DFT results

YAgSn2Se4 (P2/m), (001) surface, ending in half a plane of Sn over 2 Se, from the bulk band edges by HSE06 hybrid DFT => conduction band minimum below the vacuum level 3.06 eV
ordered RuSe0.5S1.5(010) slab (P2_1, No. 4), terminated by 2 S over 2 Ru, from the bulk band edges by r2SCAN meta-GGA => conduction band minimum below the vacuum level 4.68 eV
Tl2Cu2Hf3Se8(100) slab (C2/m, No. 12), terminated by Se over Tl, from the bulk band edges by r2SCAN+rVV10 => conduction band minimum below the vacuum level 4.63 eV
Ba3Ti2S7(001) slab (I4/mmm, No. 139), terminated by S over Ba, from the bulk band edges by HSE06 hybrid DFT => conduction band minimum below the vacuum level 3.67 eV
AuScO2(11-20) slab (R-3m, No. 166), terminated by AuScO2 over AuScO2, from the bulk band edges by HSE06 hybrid DFT => conduction band minimum below the vacuum level 1.80 eV
CuNiO2 (C2/m), (11-2) surface, ending in O over CuNi, from the bulk band edges by r2SCAN+U => conduction band minimum below the vacuum level 3.82 eV
AgCuAl2O4(0001) slab (P-6m2, No. 187), terminated by a half layer of Ag over O, from the bulk band edges by r2SCAN meta-GGA => conduction band minimum below the vacuum level 2.60 eV
CsMn2V2O7Cl(001) slab (Pma2, No. 28), terminated by Cs over 2 O, from the bulk band edges by r2SCAN+U => conduction band minimum below the vacuum level 1.26 eV